Computed values

According to hybrid DFT (HSE06), CaCu3Ir4O12 (Im-3) has a calculated gap of one spin of 2.89 eV.
At the hybrid DFT (HSE06) level, monoclinic Ca3 Er1 O12 Ti4 (Pm) (remark: 4f levels left out) shows a calculated gap of one spin of 4.58 eV.
According to hybrid DFT (HSE06), SrMn3Cr4O12 (Im-3) has a calculated gap of one spin of 4.83 eV.
According to hybrid DFT (HSE06), cubic Ag3 F12 K4 Rb1 (Im-3) has a calculated gap of one spin of 4.28 eV.